DFT results

AlPd$_{4}$Ti [C2/m] | r²SCAN | electronic density of states at the Fermi level N(E$_{F}$) 0.48 per eV per atom
Mg2PdCu2 [R-3m] | r²SCAN | electronic density of states at the Fermi level N(E$_{F}$) 0.26 per eV per atom
InPt$_{4}$Ba [F-43m] | r²SCAN | electronic density of states at the Fermi level N(E$_{F}$) 0.30 per eV per atom
D03 tricopper antimonide | r²SCAN | electronic density of states at the Fermi level N(E$_{F}$) 0.26 per eV per atom
Cu$_{2}$Sr$_{3}$Ge$_{4}$ [C2/m] | r²SCAN | electronic density of states at the Fermi level N(E$_{F}$) 0.40 per eV per atom
LaSc2Ru [P4/mmm] | r²SCAN | electronic density of states at the Fermi level N(E$_{F}$) 0.81 per eV per atom
Ni$_{3}$FeMo$_{6}$N$_{2}$ [P2$_{1}$] | r²SCAN | electronic density of states at the Fermi level N(E$_{F}$) 0.59 per eV per atom
LaCuGe3 [Cmmm] | r²SCAN | electronic density of states at the Fermi level N(E$_{F}$) 0.30 per eV per atom
V$_{3}$RhTe$_{8}$ [C2/m] | r²SCAN+rVV10 | electronic density of states at the Fermi level N(E$_{F}$) 0.37 per eV per atom
TcO$_{2}$F [Imma] | r²SCAN | electronic density of states at the Fermi level N(E$_{F}$) 0.44 per eV per atom
Pt$_{2}$MgLa [R-3m] | r²SCAN | electronic density of states at the Fermi level N(E$_{F}$) 0.31 per eV per atom
Pt$_{2}$CoLa$_{8}$ [C2/m] | r²SCAN | electronic density of states at the Fermi level N(E$_{F}$) 0.87 per eV per atom
Ag$_{2}$BaBS$_{4}$ [I-42m] | r²SCAN | electronic density of states at the Fermi level N(E$_{F}$) 0.46 per eV per atom
Co$_{3}$SrSi$_{2}$ [P6/mmm] | r²SCAN | electronic density of states at the Fermi level N(E$_{F}$) 0.45 per eV per atom
ZrPd2P2 [P-3m1] | r²SCAN | electronic density of states at the Fermi level N(E$_{F}$) 0.65 per eV per atom
Sc2Ni3Rh3 [Pmmm] | r²SCAN | electronic density of states at the Fermi level N(E$_{F}$) 0.78 per eV per atom
InTlHf$_{4}$C$_{2}$ [P-6m2] | r²SCAN | electronic density of states at the Fermi level N(E$_{F}$) 0.23 per eV per atom
GeMoTe$_{6}$ [C2/m] | r²SCAN+rVV10 | electronic density of states at the Fermi level N(E$_{F}$) 0.40 per eV per atom
PtCo$_{2}$Sc$_{3}$ [P4/mmm] | r²SCAN | electronic density of states at the Fermi level N(E$_{F}$) 0.34 per eV per atom
K2CePaSe4 [P2/m] | r²SCAN+rVV10 | electronic density of states at the Fermi level N(E$_{F}$) 0.36 per eV per atom
MoTa$_{2}$Te$_{6}$ [Cm] | r²SCAN+rVV10 | electronic density of states at the Fermi level N(E$_{F}$) 0.55 per eV per atom
Fe$_{2}$MnTa$_{3}$ [Cmmm] | r²SCAN | electronic density of states at the Fermi level N(E$_{F}$) 0.57 per eV per atom
Ga$_{3}$Pt$_{12}$Cr [P4/mmm] | r²SCAN | electronic density of states at the Fermi level N(E$_{F}$) 0.90 per eV per atom
Zn$_{3}$PtIr$_{2}$Zr$_{3}$ [P-62m] | r²SCAN | electronic density of states at the Fermi level N(E$_{F}$) 0.68 per eV per atom